{"formula": "tetragonal ordered Ba₀.₅Ca₀.₅ScF₅", "sg": "I4/mmm", "xc": "r2SCAN", "bulk over shear modulus": 2.49, "longitudinal sound speed [km/s]": 6.12, "transverse sound speed [km/s]": 3.13, "mean sound speed [km/s]": 3.51, "Debye temperature [K]": 452, "minimum lattice thermal conductivity [W/(m K)]": 1.3}
{"formula": "hexagonal Au₂SnSr", "sg": "P6₃/mmc", "xc": "r2SCAN", "remark": "metallic, and in good metals electrons carry most of the heat", "bulk over shear modulus": 2.45, "longitudinal sound speed [km/s]": 2.86, "transverse sound speed [km/s]": 1.47, "mean sound speed [km/s]": 1.64, "Debye temperature [K]": 167, "minimum lattice thermal conductivity [W/(m K)]": 0.37}
{"formula": "La2AlRhO6", "sg": "Fm-3m", "xc": "r2SCAN", "bulk over shear modulus": 2.17, "longitudinal sound speed [km/s]": 6.82, "transverse sound speed [km/s]": 3.65, "mean sound speed [km/s]": 4.07, "Debye temperature [K]": 536, "minimum lattice thermal conductivity [W/(m K)]": 1.5}
{"formula": "tetragonal Co₃Ga₁₆Tb₄", "sg": "P4/mmm", "xc": "r2SCAN", "remark": "metallic, and in good metals electrons carry most of the heat", "bulk over shear modulus": 1.46, "longitudinal sound speed [km/s]": 4.80, "transverse sound speed [km/s]": 2.87, "mean sound speed [km/s]": 3.18, "Debye temperature [K]": 367, "minimum lattice thermal conductivity [W/(m K)]": 0.88}